DFT results

formula	symmetry	method	result
MnZr₄Te₈	C2/m	r2SCAN+rVV10	E above hull 0.0 meV per atom; cohesive energy of the solid 4.66 eV atom⁻¹; electronic DOS g(EF) 0.34 per eV per atom; bare Sommerfeld coefficient 10.5 mJ/(mol K²); crystal density 6.45 g/cm^3; formation enthalpy with spin-orbit coupling -1.001 eV atom⁻¹
Ac₄AsSe₂S	P2/m	r2SCAN+rVV10	E above hull 6 meV per atom; cohesive energy of the solid 5.50 eV atom⁻¹; electronic DOS g(EF) 0.39 per eV per atom; bare Sommerfeld coefficient 7.44 mJ/(mol K²); crystal density 7.89 g/cm^3; formation enthalpy with spin-orbit coupling -2.131 eV atom⁻¹
Ba₃ZnO	Pm-3m	r2SCAN+rVV10	E above hull 52 meV per atom; cohesive energy of the solid 3.41 eV atom⁻¹; electronic DOS g(EF) 0.53 per eV per atom; bare Sommerfeld coefficient 6.30 mJ/(mol K²); crystal density 5.12 g/cm^3
Ba₃Sr₃Ag₂In	P-62m	DFT (r2SCAN)	E above hull 51 meV per atom; cohesive energy of the solid 2.42 eV atom⁻¹; electronic DOS g(EF) 0.96 per eV per atom; bare Sommerfeld coefficient 20.34 mJ/(mol K²); crystal density 4.50 g/cm^3
Y₆GeAs₂Te₃	C2/m	r2SCAN+rVV10	E above hull 0.0 meV per atom; cohesive energy of the solid 5.32 eV atom⁻¹; electronic DOS g(EF) 0.32 per eV per atom; bare Sommerfeld coefficient 8.9 mJ/(mol K²); crystal density 5.86 g/cm^3; formation enthalpy with spin-orbit coupling -1.672 eV atom⁻¹
MgRh₂In₂	P4/mbm	DFT (r2SCAN)	E above hull 69 meV per atom; cohesive energy of the solid 3.95 eV atom⁻¹; electronic DOS g(EF) 0.35 per eV per atom; bare Sommerfeld coefficient 4.10 mJ/(mol K²); crystal density 8.55 g/cm^3
Ba₃Rh	C2/m	r2SCAN+rVV10	E above hull 0.0 meV per atom; cohesive energy of the solid 3.32 eV atom⁻¹; electronic DOS g(EF) 0.78 per eV per atom; bare Sommerfeld coefficient 7.32 mJ/(mol K²); crystal density 4.49 g/cm^3
HfTi₃Ga₂	Pmc2₁	DFT (r2SCAN)	E above hull 67 meV per atom; cohesive energy of the solid 4.76 eV atom⁻¹; electronic DOS g(EF) 0.61 per eV per atom; bare Sommerfeld coefficient 8.64 mJ/(mol K²); crystal density 7.28 g/cm^3; formation enthalpy with spin-orbit coupling -0.413 eV atom⁻¹
Li₃CmBi₂	P-3m1	DFT (r2SCAN)	E above hull 0.0 meV per atom; cohesive energy of the solid 2.95 eV atom⁻¹; electronic DOS g(EF) 0.03 per eV per atom; bare Sommerfeld coefficient 0.10 ×10⁻⁴ k_B/K per atom; crystal density 8.13 g/cm^3; total magnetic moment 7 μB per formula unit
TiTaCuAu	P4mm	DFT (r2SCAN)	E above hull 48 meV per atom; cohesive energy of the solid 5.18 eV atom⁻¹; electronic DOS g(EF) 0.40 per eV per atom; bare Sommerfeld coefficient 3.76 mJ/(mol K²); crystal density 12.89 g/cm^3; formation enthalpy with spin-orbit coupling -0.214 eV atom⁻¹
Ni₃AuGa₂	P4/mmm	DFT (r2SCAN)	E above hull 60 meV per atom; cohesive energy of the solid 4.09 eV atom⁻¹; electronic DOS g(EF) 0.46 per eV per atom; bare Sommerfeld coefficient 6.48 mJ/(mol K²); crystal density 11.28 g/cm^3; formation enthalpy with spin-orbit coupling -0.254 eV atom⁻¹
Lu₂PtSi	Amm2	DFT (r2SCAN)	E above hull 2 meV per atom; cohesive energy of the solid 5.86 eV atom⁻¹; electronic DOS g(EF) 0.57 per eV per atom; bare Sommerfeld coefficient 5.32 mJ/(mol K²); crystal density 11.49 g/cm^3; formation enthalpy with spin-orbit coupling -1.109 eV atom⁻¹
Nb₄GaAlC₂	P-6m2	DFT (r2SCAN)	E above hull 4 meV per atom; cohesive energy of the solid 6.52 eV atom⁻¹; electronic DOS g(EF) 0.42 per eV per atom; bare Sommerfeld coefficient 7.84 mJ/(mol K²); crystal density 7.05 g/cm^3
VRuIr₂	Ama2	DFT (r2SCAN)	E above hull 0.0 meV per atom; cohesive energy of the solid 6.74 eV atom⁻¹; electronic DOS g(EF) 0.75 per eV per atom; bare Sommerfeld coefficient 7.08 mJ/(mol K²); crystal density 16.31 g/cm^3; formation enthalpy with spin-orbit coupling -0.441 eV atom⁻¹
La₂Y₉Sc	P4/mmm	DFT (r2SCAN)	E above hull 50 meV per atom; cohesive energy of the solid 4.03 eV atom⁻¹; electronic DOS g(EF) 0.85 per eV per atom; bare Sommerfeld coefficient 24.1 mJ/(mol K²); crystal density 4.62 g/cm^3
LaNi₂Cu	R-3m	DFT (r2SCAN)	E above hull 14 meV per atom; cohesive energy of the solid 4.51 eV atom⁻¹; electronic DOS g(EF) 0.62 per eV per atom; bare Sommerfeld coefficient 5.88 mJ/(mol K²); crystal density 8.55 g/cm^3
RhAg₄Zn₅	P4/mmm	DFT (r2SCAN)	E above hull 42 meV per atom; cohesive energy of the solid 2.56 eV atom⁻¹; electronic DOS g(EF) 0.23 per eV per atom; bare Sommerfeld coefficient 5.5 mJ/(mol K²); crystal density 9.49 g/cm^3
VRu₂Pd	P4/mmm	DFT (r2SCAN)	E above hull 110 meV per atom; cohesive energy of the solid 5.45 eV atom⁻¹; electronic DOS g(EF) 0.83 per eV per atom; bare Sommerfeld coefficient 7.80 mJ/(mol K²); crystal density 10.95 g/cm^3
Pt₂AgZn₃	P4/mmm	DFT (r2SCAN)	E above hull 36 meV per atom; cohesive energy of the solid 3.54 eV atom⁻¹; electronic DOS g(EF) 0.23 per eV per atom; bare Sommerfeld coefficient 3.30 mJ/(mol K²); crystal density 13.1 g/cm^3; formation enthalpy with spin-orbit coupling -0.412 eV atom⁻¹
Ba2Pd4Ga3Ge	P-4m2	DFT (r2SCAN)	E above hull 62 meV per atom; cohesive energy of the solid 3.98 eV atom⁻¹; electronic DOS g(EF) 0.53 per eV per atom; bare Sommerfeld coefficient 12.6 mJ/(mol K²); crystal density 7.68 g/cm^3
MnPt₃	P6₃/mmc	DFT (r2SCAN)	E above hull 72 meV per atom; cohesive energy of the solid 5.51 eV atom⁻¹; electronic DOS g(EF) 0.83 per eV per atom; bare Sommerfeld coefficient 7.80 mJ/(mol K²); crystal density 17.65 g/cm^3; formation enthalpy with spin-orbit coupling -0.420 eV atom⁻¹
FeRh₂Ir₈	C2/m	DFT (r2SCAN)	E above hull 19 meV per atom; cohesive energy of the solid 6.64 eV atom⁻¹; electronic DOS g(EF) 0.95 per eV per atom; bare Sommerfeld coefficient 24.8 mJ/(mol K²); crystal density 19.47 g/cm^3; formation enthalpy with spin-orbit coupling -0.051 eV atom⁻¹
BaYPdTe₃	Cmcm	r2SCAN+rVV10	E above hull 57 meV per atom; cohesive energy of the solid 4.55 eV atom⁻¹; electronic DOS g(EF) 0.53 per eV per atom; bare Sommerfeld coefficient 7.50 mJ/(mol K²); crystal density 6.46 g/cm^3; formation enthalpy with spin-orbit coupling -1.456 eV atom⁻¹
TiPdPt	Pnma	DFT (r2SCAN)	E above hull 20 meV per atom; cohesive energy of the solid 5.66 eV atom⁻¹; electronic DOS g(EF) 0.56 per eV per atom; bare Sommerfeld coefficient 3.96 mJ/(mol K²); crystal density 12.73 g/cm^3; formation enthalpy with spin-orbit coupling -0.827 eV atom⁻¹